Within DFT (r2SCAN), BaMg2Sn2O7 [I4/mmm] is found to have an electron occupation of the 2p subshell per oxygen atom of 5.2 and a barycentre of the filled part of the O 2p band referenced to the valence band edge E_v of -2.33 eV.
Within r2SCAN+rVV10, C₅H₅NO₄S [No. 19] is found to have an electron occupation of the 2p subshell per nitrogen atom of 3.6, a barycentre of the filled part of the N 2p band referenced to the valence band edge E_v of -6.16 eV, an electron occupation of the 3p subshell per sulfur atom of 1.5 and a barycentre of the filled part of the S 3p band referenced to the valence band edge E_v of -6.24 eV.
Ca2Cu2ZrS5 [C2/m] was studied in DFT (r2SCAN), where its electron occupation of the 3d subshell per copper atom equals 9.7, its barycentre of the filled part of the Cu 3d band referenced to the valence band edge E_v equals -2.30 eV, its electron occupation of the 4d subshell per zirconium atom equals 2.7, its electron occupation of the 3p subshell per sulfur atom equals 5.0 and its barycentre of the filled part of the S 3p band referenced to the valence band edge E_v equals -3.52 eV.
Zn₃Y₃Ge [No. 44] was studied in DFT (r2SCAN), where its electron occupation of the 4p subshell per germanium atom equals 3.6 and its Ge 4p-band center vs. E_F (occupied states) equals -2.58 eV.
Within r2SCAN+rVV10, SnInNaBr₄ [No. 11] is found to have an electron occupation of the 4p subshell per bromine atom of 5.4 and a barycentre of the filled part of the Br 4p band referenced to the valence band edge E_v of -2.04 eV.
Within DFT (r2SCAN), Sr₂GeO₄ (strontium orthogermanate) [No. 139] is found to have an electron occupation of the 4s subshell per germanium atom of 0.6, a barycentre of the filled part of the Ge 4s band referenced to the valence band edge E_v of -7.54 eV, an electron occupation of the 4p subshell per germanium atom of 0.9, a barycentre of the filled part of the Ge 4p band referenced to the valence band edge E_v of -4.43 eV, an electron occupation of the 2p subshell per oxygen atom of 5.2 and a barycentre of the filled part of the O 2p band referenced to the valence band edge E_v of -1.82 eV.
AuScTe2 [P21/c] was studied in r2SCAN+rVV10, where its electron occupation of the 5p subshell per tellurium atom equals 4.5 and its barycentre of the filled part of the Te 5p band referenced to the valence band edge E_v equals -2.49 eV.
Within DFT (r2SCAN), Al₅Ru₄Fe [No. 123] is found to have an electron occupation of the 3d subshell per iron atom of 6.8, a Fe 3d-band center vs. E_F (occupied states) of -2.77 eV, an electron occupation of the 4d subshell per ruthenium atom of 7.6, a Ru 4d-band center vs. E_F (occupied states) of -2.20 eV, an electron occupation of the 3p subshell per aluminum atom of 2.1 and an Al 3p-band center vs. E_F (occupied states) of -3.83 eV.
Within DFT (r2SCAN), SnRhTi₂ [No. 123] is found to have an electron occupation of the 5p subshell per tin atom of 3.1 and a Sn 5p-band center vs. E_F (occupied states) of -3.56 eV.
Within DFT (r2SCAN), double perovskite UMgBa₂O₆ is found to have an electron occupation of the 2p subshell per oxygen atom of 4.9 and a barycentre of the filled part of the O 2p band referenced to the valence band edge E_v of -1.80 eV.
Within DFT (r2SCAN), Al₅Rh₄Ti [No. 123] is found to have an electron occupation of the 3d subshell per titanium atom of 3.0, a Ti 3d-band center vs. E_F (occupied states) of -1.30 eV, an electron occupation of the 4d subshell per rhodium atom of 8.5, a Rh 4d-band center vs. E_F (occupied states) of -3.44 eV, an electron occupation of the 3p subshell per aluminum atom of 2.1 and an Al 3p-band center vs. E_F (occupied states) of -4.32 eV.
C15H10F5NO [Cc] was studied in r2SCAN+rVV10, where its electron occupation of the 2p subshell per carbon atom equals 2.6, its barycentre of the filled part of the C 2p band referenced to the valence band edge E_v equals -4.97 eV, its electron occupation of the 1s subshell per hydrogen atom equals 0.7, its barycentre of the filled part of the H 1s band referenced to the valence band edge E_v equals -5.19 eV, its electron occupation of the 2p subshell per oxygen atom equals 4.7 and its barycentre of the filled part of the O 2p band referenced to the valence band edge E_v equals -3.14 eV.
Within r2SCAN+rVV10, ZrPb₃Tl₂Se₆ [No. 12] is found to have an electron occupation of the 4d subshell per zirconium atom of 2.6, an electron occupation of the 4p subshell per selenium atom of 4.6 and a barycentre of the filled part of the Se 4p band referenced to the valence band edge E_v of -2.68 eV.
Within r2SCAN+rVV10, C9H12N4O4S [P-1] is found to have an electron occupation of the 2p subshell per nitrogen atom of 3.4, a barycentre of the filled part of the N 2p band referenced to the valence band edge E_v of -5.69 eV, an electron occupation of the 3p subshell per sulfur atom of 4.3 and a barycentre of the filled part of the S 3p band referenced to the valence band edge E_v of -1.25 eV.
Within r2SCAN+rVV10, PbAg₂Cs₃Cl₉ [No. 164] is found to have an electron occupation of the 5p subshell per cesium atom of 6.0, a Cs 5p-band center vs. E_F (occupied states) of -7.10 eV, an electron occupation of the 4d subshell per silver atom of 9.6, an Ag 4d-band center vs. E_F (occupied states) of -3.16 eV, an electron occupation of the 6s subshell per lead atom of 1.7 and a Pb 6s-band center vs. E_F (occupied states) of -7.04 eV.
Within DFT (r2SCAN), InAu₂Ni₂ [No. 74] is found to have an electron occupation of the 5p subshell per indium atom of 2.4 and an In 5p-band center vs. E_F (occupied states) of -3.94 eV.
Within DFT (r2SCAN), Ca2Ni3Ga [P63/mmc] is found to have an electron occupation of the 3d subshell per nickel atom of 9.0, a Ni 3d-band center vs. E_F (occupied states) of -1.62 eV, an electron occupation of the 4s subshell per gallium atom of 1.5, a Ga 4s-band center vs. E_F (occupied states) of -6.79 eV, an electron occupation of the 4p subshell per gallium atom of 2.8 and a Ga 4p-band center vs. E_F (occupied states) of -2.85 eV.
Within r2SCAN+U, PtNiGeO₆ [No. 163] is found to have an electron occupation of the 3d subshell per nickel atom of 8.1, a Ni 3d-band center vs. E_F (occupied states) of -2.98 eV, an electron occupation of the 5d subshell per platinum atom of 7.3, a Pt 5d-band center vs. E_F (occupied states) of -4.56 eV, an electron occupation of the 4s subshell per germanium atom of 0.6 and a Ge 4s-band center vs. E_F (occupied states) of -7.80 eV.
Within r2SCAN+rVV10, CdGeI₄ [No. 12] is found to have an electron occupation of the 4d subshell per cadmium atom of 10, a barycentre of the filled part of the Cd 4d band referenced to the valence band edge E_v of -8.24 eV, an electron occupation of the 4s subshell per germanium atom of 2.0, a barycentre of the filled part of the Ge 4s band referenced to the valence band edge E_v of -6.42 eV, an electron occupation of the 4p subshell per germanium atom of 1.9 and an electron occupation of the 5p subshell per iodine atom of 5.3.
Within r2SCAN+U, MgCoSn₂V₃P₆O₂₄ [No. 1] is found to have an electron occupation of the 3d subshell per vanadium atom of 3.0, a barycentre of the filled part of the V 3d band referenced to the valence band edge E_v of -2.93 eV, an electron occupation of the 3p subshell per phosphorus atom of 1.0, a barycentre of the filled part of the P 3p band referenced to the valence band edge E_v of -6.59 eV, an electron occupation of the 2p subshell per oxygen atom of 5.0 and a barycentre of the filled part of the O 2p band referenced to the valence band edge E_v of -4.42 eV.